Simulation summary

| crystal | symmetry | system | functional | result |
|---|---|---|---|---|
| CsTmS2 | R-3m | at 300 K | r²SCAN+rVV10 | ω at 50% κph accumulation (100 nm grains) 60 cm⁻¹; ω at 90% κph accumulation (100 nm grains) 116 cm⁻¹ |
| NaLiNi(PO4)F | P21/c | at 600 K | r²SCAN+U | ω at 50% κph accumulation (100 nm grains) 68 cm⁻¹; ω at 90% κph accumulation (100 nm grains) 331 cm⁻¹ |
| As₂CaSrZn | Cmc2₁ | T = 600 K | r²SCAN+rVV10 | ω at 50% κph accumulation (100 nm grains) 56 cm⁻¹; ω at 90% κph accumulation (100 nm grains) 145 cm⁻¹ |
| AlFeHfRh | F-43m | T = 600 K | r²SCAN | ω at 50% κph accumulation (100 nm grains) 86 cm⁻¹; ω at 90% κph accumulation (100 nm grains) 148 cm⁻¹ |
| BaLi₂MnO₈V₂ | P-3 | T = 600 K | r²SCAN+U | ω at 50% κph accumulation (100 nm grains) 64 cm⁻¹; ω at 90% κph accumulation (100 nm grains) 354 cm⁻¹ |
| FeNiSb₂Ti₂ | R3m | T = 600 K | r²SCAN | ω at 50% κph accumulation (100 nm grains) 90 cm⁻¹; ω at 90% κph accumulation (100 nm grains) 157 cm⁻¹ |
| N₄WZn₃ | I-42m | T = 300 K | r²SCAN | ω at 50% κph accumulation (100 nm grains) 102 cm⁻¹; ω at 90% κph accumulation (100 nm grains) 168 cm⁻¹ |
| GeS₂Se₂Sr₂ | Ama2 | T = 600 K | r²SCAN+rVV10 | ω at 50% κph accumulation (100 nm grains) 38 cm⁻¹; ω at 90% κph accumulation (100 nm grains) 114 cm⁻¹ |
| Ca2MgWO6 | P21/c | at 300 K | r²SCAN | ω at 50% κph accumulation (100 nm grains) 83 cm⁻¹; ω at 90% κph accumulation (100 nm grains) 300 cm⁻¹ |
| Cu₂HfS₅Sr₂ | C2/m | T = 300 K | r²SCAN | ω at 50% κph accumulation (100 nm grains) 59 cm⁻¹; ω at 90% κph accumulation (100 nm grains) 127 cm⁻¹ |
| Ni2PdTiO6 | R3 | at 300 K | r²SCAN+U | ω at 50% κph accumulation (100 nm grains) 108 cm⁻¹; ω at 90% κph accumulation (100 nm grains) 218 cm⁻¹ |
| O3-NaCrO2 | R-3m | at 600 K | r²SCAN+U | ω at 50% κph accumulation (100 nm grains) 177 cm⁻¹; ω at 90% κph accumulation (100 nm grains) 331 cm⁻¹ |
| BaCuO₇V₂ | Pnma | T = 600 K | r²SCAN | ω at 50% κph accumulation (100 nm grains) 60 cm⁻¹; ω at 90% κph accumulation (100 nm grains) 361 cm⁻¹ |
| MnHf4(PO4)6 | R-3 | at 300 K | r²SCAN+U | ω at 50% κph accumulation (100 nm grains) 56 cm⁻¹; ω at 90% κph accumulation (100 nm grains) 176 cm⁻¹ |
| thorium diselenide | Pnma | T = 300 K | r²SCAN+rVV10 | ω at 50% κph accumulation (100 nm grains) 46 cm⁻¹; ω at 90% κph accumulation (100 nm grains) 142 cm⁻¹ |
| CuTeSeCl | P21/c | at 300 K | r²SCAN+rVV10 | ω at 50% κph accumulation (100 nm grains) 29 cm⁻¹; ω at 90% κph accumulation (100 nm grains) 68 cm⁻¹ |
| Ac2NI2Cl | Ibam | at 300 K | r²SCAN+rVV10 | ω at 50% κph accumulation (100 nm grains) 53 cm⁻¹; ω at 90% κph accumulation (100 nm grains) 353 cm⁻¹ |
| Bi₄Mg₅Sr | P-3m1 | T = 300 K | r²SCAN+rVV10 | ω at 50% κph accumulation (100 nm grains) 44 cm⁻¹; ω at 90% κph accumulation (100 nm grains) 102 cm⁻¹ |
| GeMnO₄Zn | Pnma | T = 300 K | r²SCAN+U | ω at 50% κph accumulation (100 nm grains) 68 cm⁻¹; ω at 90% κph accumulation (100 nm grains) 199 cm⁻¹ |
| BiIrZr | F-43m | T = 600 K | r²SCAN | ω at 50% κph accumulation (100 nm grains) 66 cm⁻¹; ω at 90% κph accumulation (100 nm grains) 127 cm⁻¹ |
| lithium copper pyrophosphate | C2/c | T = 300 K | r²SCAN | ω at 50% κph accumulation (100 nm grains) 65 cm⁻¹ |
| AuCuO₄Y₂ | P-6m2 | T = 300 K | r²SCAN | ω at 50% κph accumulation (100 nm grains) 80 cm⁻¹; ω at 90% κph accumulation (100 nm grains) 220 cm⁻¹ |
| Ca3V2O3S4 | P63 | at 300 K | r²SCAN | ω at 50% κph accumulation (100 nm grains) 53 cm⁻¹; ω at 90% κph accumulation (100 nm grains) 194 cm⁻¹ |
| α-tin selenide | - | T = 300 K | r²SCAN+rVV10 | ω at 50% κph accumulation (100 nm grains) 45 cm⁻¹; ω at 90% κph accumulation (100 nm grains) 139 cm⁻¹ |
| olivine-type CaInS₄Yb | - | T = 300 K | r²SCAN+rVV10 | ω at 50% κph accumulation (100 nm grains) 41 cm⁻¹; ω at 90% κph accumulation (100 nm grains) 135 cm⁻¹ |
| Al₂Ca₃N₄ | Pnna | T = 600 K | r²SCAN | ω at 50% κph accumulation (100 nm grains) 105 cm⁻¹; ω at 90% κph accumulation (100 nm grains) 488 cm⁻¹ |
| Cu₃STe₃V | R3m | T = 300 K | r²SCAN | ω at 50% κph accumulation (100 nm grains) 44 cm⁻¹; ω at 90% κph accumulation (100 nm grains) 76 cm⁻¹ |
| BaPt₂S₄ | P2₁/m | T = 300 K | r²SCAN | ω at 50% κph accumulation (100 nm grains) 50 cm⁻¹; ω at 90% κph accumulation (100 nm grains) 168 cm⁻¹ |
| CsIn7S9 | Pmmn | at 300 K | r²SCAN+rVV10 | ω at 50% κph accumulation (100 nm grains) 49 cm⁻¹; ω at 90% κph accumulation (100 nm grains) 133 cm⁻¹ |
| BaO₃ | Aea2 | T = 300 K | r²SCAN | ω at 50% κph accumulation (100 nm grains) 55 cm⁻¹; ω at 90% κph accumulation (100 nm grains) 101 cm⁻¹ |
| Nb₃Sb₂Te₅ | I-43m | T = 600 K | r²SCAN | ω at 50% κph accumulation (100 nm grains) 59 cm⁻¹; ω at 90% κph accumulation (100 nm grains) 114 cm⁻¹ |
| ordered CuAlTe₀.₅Se₁.₅ | C2 | T = 600 K | r²SCAN | ω at 50% κph accumulation (100 nm grains) 40 cm⁻¹; ω at 90% κph accumulation (100 nm grains) 94 cm⁻¹ |